DFT results

- Cs₄Ca₂Cl₄IBr₃ (space group #38): hybrid DFT (HSE06) calculated energy gap 5.46 eV
- AsS2 (space group P21): r2SCAN+rVV10 calculated energy gap 1.43 eV
- V₂Ti₃Hf₂N₇ (space group #160): DFT (r2SCAN) calculated energy gap 0.00 eV
- Tl₄Ge₈S₃ (space group #164), start: r²SCAN: GW (G0W0@r2SCAN) calculated energy gap 0.82 eV
- Ni₉PdPt₂ (space group #123): hybrid DFT (HSE06) calculated energy gap 0.00 eV
- CuNiAsS₂ (space group #36): hybrid DFT (HSE06) calculated energy gap 0.00 eV
- Zn₃GaO₄ (space group #121): HISS calculated energy gap 0.00 eV
- Ce₂Ti₂SiO₉ (space group #12): hybrid DFT (HSE06) calculated energy gap 2.04 eV
- BaNiO₂ (space group #129): r2SCAN+U calculated energy gap 2.01 eV
- gamma′-Ni₃Al (space group #221), (001) biaxial strain, ε = +0.8%: hybrid DFT (HSE06) calculated energy gap 0.00 eV [experiment: unstrained Ni3Al (Cu3Au type, Pm-3m): band gap = 0 eV (a metal, no gap)]
- ZrSnGe (space group #63): DFT (r2SCAN) calculated energy gap 0.00 eV
- In₃AlP₃As (space group #156), (0001) biaxial strain, ε = -2.25%: hybrid DFT (HSE06) calculated energy gap 1.34 eV